Computed values

DFT-r2SCAN predicts that Nb4Co5As5 (I-4) has an elastic stiffness constant C$_{11}$ of 282 GPa, an elastic stiffness constant C$_{12}$ of 111 GPa, an elastic stiffness constant C$_{13}$ of 113 GPa, an elastic stiffness constant C$_{33}$ of 291 GPa, an elastic stiffness constant C$_{44}$ of 91.6 GPa and an elastic stiffness constant C$_{66}$ of 84.9 GPa.
DFT-r2SCAN gives V$_{2}$Al$_{3}$ (#12) an elastic stiffness constant C$_{44}$ of 152 GPa, an elastic stiffness constant C$_{55}$ of 107 GPa, an elastic stiffness constant C$_{66}$ of 132 GPa, an elastic stiffness constant C$_{15}$ of 18.0 GPa, an elastic stiffness constant C$_{25}$ of -8.0 GPa and an elastic stiffness constant C$_{35}$ of -12.3 GPa.
DFT-r2SCAN gives CaMgCuGa (C2/m) an elastic stiffness constant C$_{44}$ of 26.2 GPa, an elastic stiffness constant C$_{55}$ of 45.6 GPa, an elastic stiffness constant C$_{66}$ of 39.1 GPa, an elastic stiffness constant C$_{15}$ of -3.1 GPa, an elastic stiffness constant C$_{25}$ of 11.8 GPa and an elastic stiffness constant C$_{35}$ of -17.7 GPa.
r2SCAN+U predicts that Mn$_{2}$FeWO$_{6}$ (#1) has an elastic stiffness constant C$_{44}$ of 44.4 GPa, an elastic stiffness constant C$_{55}$ of 52.8 GPa, an elastic stiffness constant C$_{66}$ of 61.1 GPa, an elastic stiffness constant C$_{14}$ of 3.3 GPa, an elastic stiffness constant C$_{15}$ of 12.0 GPa and an elastic stiffness constant C$_{16}$ of -1.1 GPa.
r2SCAN+rVV10 predicts that AgAuF$_{5}$ (#15) has an elastic stiffness constant C$_{44}$ of 16.9 GPa, an elastic stiffness constant C$_{55}$ of 27.9 GPa, an elastic stiffness constant C$_{66}$ of 2.8 GPa, an elastic stiffness constant C$_{15}$ of 5.8 GPa, an elastic stiffness constant C$_{25}$ of 1.7 GPa and an elastic stiffness constant C$_{35}$ of 11.5 GPa.
DFT-r2SCAN predicts that Fe$_{2}$Pd$_{3}$Au (#123) has an elastic stiffness constant C$_{11}$ of 243 GPa, an elastic stiffness constant C$_{12}$ of 115 GPa, an elastic stiffness constant C$_{13}$ of 152 GPa, an elastic stiffness constant C$_{33}$ of 223 GPa, an elastic stiffness constant C$_{44}$ of 66.8 GPa and an elastic stiffness constant C$_{66}$ of 29.5 GPa.
r2SCAN+rVV10 predicts that orthorhombic benzene (C$_{6}$H$_{6}$) has an elastic stiffness constant C$_{44}$ of 3.4 GPa, an elastic stiffness constant C$_{55}$ of 6.2 GPa and an elastic stiffness constant C$_{66}$ of 10.7 GPa.
r2SCAN+U predicts that CrV$_{3}$(PO$_{4}$)$_{6}$ (#146) has an elastic stiffness constant C$_{11}$ of 140 GPa, an elastic stiffness constant C$_{12}$ of 10.4 GPa, an elastic stiffness constant C$_{13}$ of 45.4 GPa, an elastic stiffness constant C$_{33}$ of 90.7 GPa, an elastic stiffness constant C$_{44}$ of 46.9 GPa and an elastic stiffness constant C$_{14}$ of -6.5 GPa.
DFT-r2SCAN gives Hf$_{3}$RhN (#63) an elastic stiffness constant C$_{44}$ of 78.0 GPa, an elastic stiffness constant C$_{55}$ of 116 GPa and an elastic stiffness constant C$_{66}$ of 109 GPa.
DFT-r2SCAN gives Sc$_{4}$SiSe$_{3}$ (#139) an elastic stiffness constant C$_{11}$ of 207 GPa, an elastic stiffness constant C$_{12}$ of 30.6 GPa, an elastic stiffness constant C$_{13}$ of 30.3 GPa, an elastic stiffness constant C$_{33}$ of 172 GPa, an elastic stiffness constant C$_{44}$ of 42.5 GPa and an elastic stiffness constant C$_{66}$ of 44.2 GPa.
DFT-r2SCAN gives AgPdO(AsO$_{4}$) (#15) an elastic stiffness constant C$_{44}$ of 26.9 GPa, an elastic stiffness constant C$_{55}$ of 54.7 GPa, an elastic stiffness constant C$_{66}$ of 30.7 GPa, an elastic stiffness constant C$_{15}$ of 33.8 GPa, an elastic stiffness constant C$_{25}$ of 9.8 GPa and an elastic stiffness constant C$_{35}$ of -9.7 GPa.
DFT-r2SCAN gives rubidium chromate (Rb$_{2}$CrO$_{4}$) (#62) an elastic stiffness constant C$_{11}$ of 54.5 GPa, an elastic stiffness constant C$_{12}$ of 19.0 GPa, an elastic stiffness constant C$_{13}$ of 18.5 GPa, an elastic stiffness constant C$_{22}$ of 44.8 GPa, an elastic stiffness constant C$_{23}$ of 16.4 GPa and an elastic stiffness constant C$_{33}$ of 46.8 GPa.
DFT-r2SCAN gives Y$_{2}$Co$_{2}$Cu (#71) an elastic stiffness constant C$_{11}$ of 162 GPa, an elastic stiffness constant C$_{12}$ of 75.5 GPa, an elastic stiffness constant C$_{13}$ of 48.6 GPa, an elastic stiffness constant C$_{22}$ of 168 GPa, an elastic stiffness constant C$_{23}$ of 56.4 GPa and an elastic stiffness constant C$_{33}$ of 142 GPa.
DFT-r2SCAN gives BaCa$_{2}$Ge$_{3}$O$_{9}$ (#2) an elastic stiffness constant C$_{44}$ of 28.5 GPa, an elastic stiffness constant C$_{55}$ of 33.5 GPa, an elastic stiffness constant C$_{66}$ of 39.4 GPa, an elastic stiffness constant C$_{14}$ of 2.8 GPa, an elastic stiffness constant C$_{15}$ of 0.7 GPa and an elastic stiffness constant C$_{16}$ of -0.4 GPa.
r2SCAN+rVV10 gives RuOF2 (Immm) an elastic stiffness constant C$_{44}$ of 12.4 GPa, an elastic stiffness constant C$_{55}$ of 17.1 GPa and an elastic stiffness constant C$_{66}$ of 50.5 GPa.
r2SCAN+rVV10 gives K$_{4}$PdP$_{2}$S$_{8}$ (#2) an elastic stiffness constant C$_{11}$ of 38.7 GPa, an elastic stiffness constant C$_{12}$ of 9.7 GPa, an elastic stiffness constant C$_{13}$ of 8.4 GPa, an elastic stiffness constant C$_{22}$ of 34.9 GPa, an elastic stiffness constant C$_{23}$ of 15.6 GPa and an elastic stiffness constant C$_{33}$ of 42.6 GPa.
DFT-r2SCAN predicts that SrGeSeO$_{6}$ (#149) has an elastic stiffness constant C$_{11}$ of 279 GPa, an elastic stiffness constant C$_{12}$ of 111 GPa, an elastic stiffness constant C$_{13}$ of 57.4 GPa, an elastic stiffness constant C$_{33}$ of 151 GPa, an elastic stiffness constant C$_{44}$ of 48.3 GPa and an elastic stiffness constant C$_{15}$ of -23.2 GPa.
r2SCAN+rVV10 gives SnSbTeSe$_{2}$ (#11) an elastic stiffness constant C$_{44}$ of 15.9 GPa, an elastic stiffness constant C$_{55}$ of 4.7 GPa, an elastic stiffness constant C$_{66}$ of 8.2 GPa, an elastic stiffness constant C$_{15}$ of -2.0 GPa, an elastic stiffness constant C$_{25}$ of 0.5 GPa and an elastic stiffness constant C$_{35}$ of 8.7 GPa.
DFT-r2SCAN gives copper sulfate (CuSO$_{4}$) (#15) an elastic stiffness constant C$_{46}$ of 5.1 GPa.
DFT-r2SCAN predicts that Ba6AuZn5 (Cmmm) has an elastic stiffness constant C$_{44}$ of 15.8 GPa, an elastic stiffness constant C$_{55}$ of 16.7 GPa and an elastic stiffness constant C$_{66}$ of 13.5 GPa.
DFT-r2SCAN gives Ba$_{5}$InGe$_{2}$ (#140) an elastic stiffness constant C$_{11}$ of 40.9 GPa, an elastic stiffness constant C$_{12}$ of 14.1 GPa, an elastic stiffness constant C$_{13}$ of 14.3 GPa, an elastic stiffness constant C$_{33}$ of 36.8 GPa, an elastic stiffness constant C$_{44}$ of 12.3 GPa and an elastic stiffness constant C$_{66}$ of 18.5 GPa.
DFT-r2SCAN predicts that Na$_{3}$VO$_{3}$S (#161) has an elastic stiffness constant C$_{11}$ of 59.7 GPa, an elastic stiffness constant C$_{12}$ of 28.9 GPa, an elastic stiffness constant C$_{13}$ of 28.7 GPa, an elastic stiffness constant C$_{33}$ of 64.8 GPa, an elastic stiffness constant C$_{44}$ of 24.3 GPa and an elastic stiffness constant C$_{14}$ of 5.8 GPa.
DFT-r2SCAN gives Ti$_{6}$P$_{2}$N (#12) an elastic stiffness constant C$_{11}$ of 258 GPa, an elastic stiffness constant C$_{12}$ of 121 GPa, an elastic stiffness constant C$_{13}$ of 104 GPa, an elastic stiffness constant C$_{22}$ of 275 GPa, an elastic stiffness constant C$_{23}$ of 129 GPa and an elastic stiffness constant C$_{33}$ of 300 GPa.
DFT-r2SCAN predicts that Zr$_{4}$C$_{2}$P (#63) has an elastic stiffness constant C$_{44}$ of 97.1 GPa, an elastic stiffness constant C$_{55}$ of 118 GPa and an elastic stiffness constant C$_{66}$ of 149 GPa.
r2SCAN+rVV10 gives sulvanite-type copper tantalum telluride an elastic stiffness constant C$_{11}$ of 69.8 GPa, an elastic stiffness constant C$_{12}$ of 22.2 GPa and an elastic stiffness constant C$_{44}$ of 25.8 GPa.
r2SCAN+rVV10 predicts that TlNdP$_{2}$S$_{7}$ (#14) has an elastic stiffness constant C$_{44}$ of 14.9 GPa, an elastic stiffness constant C$_{55}$ of 15.9 GPa, an elastic stiffness constant C$_{66}$ of 9.1 GPa, an elastic stiffness constant C$_{15}$ of -0.6 GPa, an elastic stiffness constant C$_{25}$ of 1.6 GPa and an elastic stiffness constant C$_{35}$ of -0.6 GPa.
DFT-r2SCAN gives Sr$_{2}$IrAuIn$_{4}$ (#38) an elastic stiffness constant C$_{11}$ of 87.4 GPa, an elastic stiffness constant C$_{12}$ of 56.7 GPa, an elastic stiffness constant C$_{13}$ of 30.1 GPa, an elastic stiffness constant C$_{22}$ of 109 GPa, an elastic stiffness constant C$_{23}$ of 41.1 GPa and an elastic stiffness constant C$_{33}$ of 68.4 GPa.
DFT-r2SCAN gives Ba$_{7}$IrAu$_{3}$ (#8) an elastic stiffness constant C$_{44}$ of 4.0 GPa, an elastic stiffness constant C$_{55}$ of 10.7 GPa, an elastic stiffness constant C$_{66}$ of 7.8 GPa, an elastic stiffness constant C$_{15}$ of 2.1 GPa, an elastic stiffness constant C$_{25}$ of -0.7 GPa and an elastic stiffness constant C$_{35}$ of 4.4 GPa.
r2SCAN+U gives CaFeF$_{5}$ (#14) an elastic stiffness constant C$_{11}$ of 61.6 GPa, an elastic stiffness constant C$_{12}$ of 52.8 GPa, an elastic stiffness constant C$_{13}$ of 34.1 GPa, an elastic stiffness constant C$_{22}$ of 97.1 GPa, an elastic stiffness constant C$_{23}$ of 35.9 GPa and an elastic stiffness constant C$_{33}$ of 116 GPa.
DFT-r2SCAN predicts that YGe2 (Cmmm) has an elastic stiffness constant C$_{44}$ of 48.6 GPa, an elastic stiffness constant C$_{55}$ of 63.8 GPa and an elastic stiffness constant C$_{66}$ of 56.9 GPa.
r2SCAN+rVV10 predicts that C$_{2}$H$_{9}$N$_{4}$NaO$_{3}$S (#2) has an elastic stiffness constant C$_{11}$ of 29.5 GPa, an elastic stiffness constant C$_{12}$ of 13.0 GPa, an elastic stiffness constant C$_{13}$ of 14.1 GPa, an elastic stiffness constant C$_{22}$ of 36.3 GPa, an elastic stiffness constant C$_{23}$ of 20.2 GPa and an elastic stiffness constant C$_{33}$ of 48.8 GPa.
DFT-r2SCAN gives SrRh2Si2 (I4/mmm) an elastic stiffness constant C$_{11}$ of 231 GPa, an elastic stiffness constant C$_{12}$ of 96.2 GPa, an elastic stiffness constant C$_{13}$ of 52.8 GPa, an elastic stiffness constant C$_{33}$ of 85.7 GPa, an elastic stiffness constant C$_{44}$ of 79.3 GPa and an elastic stiffness constant C$_{66}$ of 116 GPa.